r²SCAN predicts that CdHfAs2 (space group R-3m, rhombohedral) has a lowest ω_opt(Γ) (< 0 if imaginary) of 58.12 cm^-1.

MS2 predicts that γ-Nb4N3 (remark: doubtful: it includes the strain energy of another functional's geometry) has a formation energy per atom of -1.09 eV per atom.

HSE06 predicts that ScZrN2 (space group R-3m, rhombohedral) has an average volume per atom of 11.6 Å³ per atom.

r²SCAN gives CaY2Pt3 (space group P4/mmm, tetragonal) an unscreened plasma frequency of 6.16 eV, an rms band velocity at the Fermi level of 8.18 ×10⁵ m/s, a resistivity–mean free path product (ρλ) of 11.1 ×10⁻¹⁶ Ω m², a lowest plasma frequency ω_p of 6.14 eV, a largest principal plasma frequency of 6.19 eV and a product of resistivity and electron mean free path along the most favourable axis of 10.8 ×10⁻¹⁶ Ω m².

r²SCAN gives Ti4VCo5 (space group P4/mmm, tetragonal) an unscreened plasma frequency of 3.78 eV, an rms band velocity at the Fermi level of 3.76 ×10⁵ m/s, a resistivity–mean free path product (ρλ) of 13.7 ×10⁻¹⁶ Ω m², a lowest plasma frequency ω_p of 3.28 eV, a largest principal plasma frequency of 4.01 eV and a product of resistivity and electron mean free path along the most favourable axis of 12.5 ×10⁻¹⁶ Ω m².

r²SCAN predicts that Sr3Al3Ge2SbO14 (space group P321, trigonal) has a main component V_zz of the EFG tensor at Sr of 5.14 ×10²¹ V/m², a strontium electric field gradient (EFG) asymmetry parameter of 0.06, a Sr quadrupolar coupling constant C_Q (absolute value) of 37.9 MHz, a highest NQR transition frequency for Sr of 6.32 MHz, a main component V_zz of the EFG tensor at Al of -2.29 ×10²¹ V/m² and an aluminum electric field gradient (EFG) asymmetry parameter of 0.07.

r²SCAN gives hafnium oxide (space group Pbcn, orthorhombic) (+1.5% uniaxial strain along [001]) an E_strained − E_unstrained of 1.903 meV/atom and a longitudinal stress in uniaxial tension (+) or compression (−) of 3.543 GPa.

r2SCAN+U predicts that Ba3U2VO9 (space group P-3m1) has a formation energy per atom of -3.31 eV per atom.